First-principles data

When sodium cyanate [R3m] is calculated with r2SCAN, the Fröhlich α (electrons) is 3.32, the electron polaron stabilization energy is 146 meV, the polaron mass for electrons is 1.4 m₀, the Fröhlich coupling constant α for holes is 7.54 and the mean energy of the longitudinal polar phonons is 41 meV.
When Zn3GaAlSe6 [R3m] is calculated with PBEsol, the bulk modulus K is 57 GPa.
We ran r2SCAN on Ba3YRhO6 [R-3c] and found that its E_form is -2.76 eV atom⁻¹.
We ran r2SCAN on CaRuAs2 [P4/nmm] and found that its CIELAB lightness L* is 79, its CIE 1976 a* coordinate is -4, its colour coordinate b* is 11 and its CIELAB chroma C* is 12.
We ran HSE12s on Mn10PbSi [C2/m] (remark: doubtful: it relaxed to a cell whose proportions differ from the given one's by over 8%) and found that its magnetization M is 3.72 μB/atom.
When Ag2AlAsS4 [P1] is calculated with r2SCAN, the Al–S nearest-neighbor distance is 2.17 Å, the As–S nearest-neighbor distance is 2.29 Å and the Ag–S nearest-neighbor distance is 2.46 Å.
When Zn(NH3)CO3 [Pna21] is calculated with r²SCAN+rVV10, the E_form is -1.08 eV atom⁻¹.
We ran r²SCAN+rVV10 with HSE06 band edges on single-layer α-In2Se3 (octahedral In down) contacted by W(100) (remark: the sheet didn't stay whole; this method failed a lab check: a barrier's change between two contacts, against spectra) and found that its Schottky barrier to the conduction band is 0.10 eV and its Schottky barrier to the valence band is 1.438 eV.
When Ba2AuO2Br [R-3m] is calculated with r²SCAN+rVV10, the mean atomic volume is 26.6 Å³/atom.
When Ba2SnS3F2 [Pnma] is calculated with r²SCAN + spin-orbit coupling, the valence-band spin splitting is 0.00 meV, the k-linear spin-splitting coefficient of the valence band is 0.00 eV Å, the spin splitting ΔCB is 0.00 meV and the SOC-induced spin-splitting parameter α (conduction band) is 0.00 eV Å.
When a substitutional tin impurity at the antimony site (Sn_Sb) in half-Heusler YNiSb is calculated with r²SCAN with HSE06 band edges, the acceptor level (0/1−) above Ev is 0.02 eV and the acceptor level (0/1−) below Ec is 0.42 eV.
We ran r2SCAN on KLiRhF5 [C2/c] and found that its electron effective mass along the c axis is 0.85 m₀.
When dysprosium sesquiselenide [Pnma] is calculated with r2SCAN, the E_form is -2.17 eV atom⁻¹. When Dy2Se3 (phase not stated) is measured, the formation enthalpy is -964 kJ/mol, or -2 eV/atom (direct synthesis calorimetry).
When RhPtCuAl3 [Pmm2] (at the lattice parameters of NiPtCuAl3) is calculated with BEEF-vdW, the density of states within about 0.2 eV of the Fermi energy is 0.522 states/eV per atom.
When Ag5(PO4)Te [P4/nmm] is calculated with r2SCAN, the mean energy of the longitudinal polar phonons is 24 meV.
When a native sulfur interstitial (S_i) in α-lanthanum(III) sulfide is calculated with r²SCAN+rVV10 with HSE06 band edges, the transition level (2+/0) above Ev is 0.63 eV, the transition level (2+/0) below Ec is 1.10 eV, the transition level (0/2−) above Ev is 1.57 eV and the transition level (0/2−) below Ec is 0.15 eV.